crystal, space group, method, result
monoclinic Sr2CeHfO6, P2_1/c, r²SCAN, number of electrons in occupied 2p states per O atom 5.0; O 2p-band center vs. VBM (occupied states) -1.38 eV
Y8P3Te4S, R-3m, r2SCAN+rVV10, number of electrons in occupied 4d states per Y atom 2.1; number of electrons in occupied 3p states per P atom 3.9; occupied P 3p band center relative to the Fermi level -3.46 eV; number of electrons in occupied 5s states per Te atom 1.6; occupied Te 5s band center relative to the Fermi level -12.36 eV; number of electrons in occupied 5p states per Te atom 4.6
ScPSe2S2, P-1, r2SCAN+rVV10, number of electrons in occupied 3d states per Sc atom 1.6; Sc 3d-band center vs. VBM (occupied states) -2.29 eV; number of electrons in occupied 3p states per P atom 2.9; number of electrons in occupied 4p states per Se atom 4.4; Se 4p-band center vs. VBM (occupied states) -2.01 eV; number of electrons in occupied 3p states per S atom 4.6
Sc2S3, R-3, r²SCAN, number of electrons in occupied 3d states per Sc atom 1.6; number of electrons in occupied 3p states per S atom 4.8; S 3p-band center vs. VBM (occupied states) -2.14 eV
triclinic C9H14N4NiS4, P-1, r2SCAN+rVV10, number of electrons in occupied 3d states per Ni atom 8.6; Ni 3d-band center vs. VBM (occupied states) -1.25 eV; number of electrons in occupied 2p states per C atom 2.7; C 2p-band center vs. VBM (occupied states) -5.88 eV; number of electrons in occupied 2p states per N atom 3.3; N 2p-band center vs. VBM (occupied states) -5.24 eV
Zr2Si, I4/mcm, r²SCAN, number of electrons in occupied 4d states per Zr atom 3.1; occupied Zr 4d band center relative to the Fermi level -1.44 eV; number of electrons in occupied 3p states per Si atom 3.0; occupied Si 3p band center relative to the Fermi level -2.85 eV
monoclinic K2ClF6, C2/m, r²SCAN, number of electrons in occupied 3p states per K atom 6.0; K 3p-band center vs. VBM (occupied states) -10.20 eV; number of electrons in occupied 3p states per Cl atom 3.1; Cl 3p-band center vs. VBM (occupied states) -6.25 eV; number of electrons in occupied 2p states per F atom 5.5; F 2p-band center vs. VBM (occupied states) -2.44 eV
LiAcO2, Cmcm, r²SCAN, number of electrons in occupied 6d states per Ac atom 1.1; Ac 6d-band center vs. VBM (occupied states) -2.01 eV; number of electrons in occupied 5f states per Ac atom 0.4; Ac 5f-band center vs. VBM (occupied states) -1.47 eV; number of electrons in occupied 2p states per O atom 4.9; O 2p-band center vs. VBM (occupied states) -1.48 eV
orthorhombic CaLaSn4, Cmcm, r²SCAN, number of electrons in occupied 5p states per Sn atom 2.7; occupied Sn 5p band center relative to the Fermi level -2.54 eV
tetragonal europium titanate, -, r²SCAN, number of electrons in occupied 2p states per O atom 4.9; occupied O 2p band center relative to the Fermi level -5.13 eV
monoclinic NaGeSbO5, C2/c, r²SCAN, number of electrons in occupied 5p states per Sb atom 1.1; Sb 5p-band center vs. VBM (occupied states) -4.76 eV; number of electrons in occupied 2p states per O atom 5.1; O 2p-band center vs. VBM (occupied states) -2.18 eV
triclinic Fe4Ge, P-1, r²SCAN, number of electrons in occupied 3d states per Fe atom 6.8; occupied Fe 3d band center relative to the Fermi level -2.68 eV; number of electrons in occupied 4s states per Ge atom 1.5; occupied Ge 4s band center relative to the Fermi level -9.94 eV; number of electrons in occupied 4p states per Ge atom 3.3; occupied Ge 4p band center relative to the Fermi level -4.61 eV